Simulation summary

compound, symmetry, case, functional, mean IS (vs. SmPd₃ source) [mm/s]
Gd₃ScO₆ (gadolinium scandium oxide), Cmc2₁, Gd-155 Moessbauer spectrometry, r²SCAN, 0.52